Calculated properties

Calculations on a dilute Si solute in ε-Mn4N with DFT (r2SCAN) (remark: it replaces Mn) yield a heat of solution at saturation of 1.25 eV, a change of volume of -1.8 Å³ per solute atom and a solute moment of -0.2 μB.